compound; space group; method; remark; result
InGaAlAs3; Cm; r2SCAN; -; bulk modulus 68 GPa
orthorhombic CaBaSi; Pnma, #62; r2SCAN + SOC; The undoped crystal's own electrons and holes change the coefficient by 10 μV/K or more up to 10¹⁹ per cm³ at 600 K and up to 10²⁰ at 900 K, and the second set's often at heavier doping and lower temperature too. Those values, of which some even have their sign reversed, hang on the gap, and on giving electrons and holes the same relaxation time. r2SCAN usually makes a gap too narrow. HSE06 gives these bands a gap of 0.68 eV; "undoped electrical conductivity over relaxation time along the c axis at 300 K 0.00022 ×10¹⁸ per Ω m s; undoped electrical conductivity over relaxation time along the c axis at 600 K 0.046 ×10¹⁸ per Ω m s; undoped electrical conductivity over relaxation time along the c axis at 900 K 0.35 ×10¹⁸ per Ω m s"
trigonal GaCaIO6; P-31c, #163; r2SCAN; -; "shortest I–O bond length 1.88 Å; shortest Ga–O bond length 1.98 Å; shortest Ca–O bond length 2.38 Å"
trigonal HgPbCaCl6; P-31c, #163; r2SCAN+rVV10; -; "E_hull 49 meV/atom; E_coh per atom 3.20 eV atom⁻¹; density 4.32 g/cm3; formation energy with SOC -1.617 eV atom⁻¹"